Computed values

When KCaSb (F-43m, #216) is calculated with r²SCAN+rVV10, the net magnetic moment is 0.00 μB/formula unit.
When Cu2Ga2SeS3 (C2, #5) is calculated with r2SCAN, the total magnetization is 0.00 μB per formula unit.
We ran HSE03 on Sc2RuAlO6 (I4/m, #87) (remark: another spin order may be lower) and found that its magnetic moment per formula unit is 1.0 μB.
When cubic EuF2 is calculated with revPBE, the total magnetic moment per formula unit is 7.00 μB.
When Li2Cu4FeO4 (P42/nmc, #137) is calculated with r2SCAN (remark: another spin order may be lower), the magnetic moment is 4.00 μB per formula unit.
When CsPdSn (Pnma, #62) is calculated with r²SCAN+rVV10, the M_tot per f.u. is 0.00 μ_B.
When CuCoNi (I4mm, #107) is calculated with PBEsol (remark: another spin order may be lower), the magnetic moment is 2.14 μB/formula unit.
We ran r2SCAN on Sr5Co2N4 (P4/ncc, #130) and found that its total magnetic moment is 0.00 μB per formula unit.
When Hf2CdN (Cmcm, #63) is calculated with r2SCAN, the net moment is 0.00 μB/formula unit.
We ran r2SCAN on SrMgPF (P-3m1) and found that its magnetic moment is 0.00 μB/formula unit.
We ran WC on TiVO4 (Pnc2, #30) and found that its magnetic moment is 1.00 μB/formula unit.
When RbInBr2 (Pnma, #62) is calculated with r²SCAN+rVV10, the magnetic moment per formula unit is 0.00 μB.
When Ru2CuSn (Pbcm, #57) is calculated with r2SCAN, the total magnetic moment per formula unit is 0.00 μB.
When LaV3O6 (P42) is calculated with r²SCAN+U (remark: the magnetic order is undecided), the net moment is 0.00 μB/formula unit.
We ran r2SCAN on PdGeTe (Pca21) and found that its M_tot per f.u. is 0.00 μ_B.
We ran r²SCAN+rVV10 on KBa2NiCl3 (P4/mmm, #123) and found that its total spin moment is 0.00 μB per formula unit.
We ran r2SCAN on PaMo6S8 (R-3, #148) and found that its magnetic moment is 1.00 μB per formula unit.
We ran r2SCAN on CrCoZn2 (P4mm, #99) and found that its total spin moment per formula unit is 0.00 μB.
When NaTbO2 (R-3m, #166) is calculated with PBEsol (remark: other calculations of this phase find no net moment), the magnetic moment is 6.0 μB per formula unit.
We ran r2SCAN on CuAlZrS4 (P4122, #91) and found that its total magnetic moment per formula unit is 0.00 μB.
We ran r2SCAN on PbSi31 (I-43m) and found that its total magnetic moment is 0.00 μB/formula unit.
When K3Al2H9 (P-3m1, #164) is calculated with r2SCAN, the total magnetic moment is 0.00 μB per formula unit.
We ran r2SCAN on wurtzite-stannite Cu2CdSiS4 and found that its magnetic moment is 0.00 μB per formula unit.
When YMnFeGe2 (I-4m2) is calculated with HSE06 (remark: other calculations of this phase find no net moment), the total magnetization is 5.89 μB per formula unit.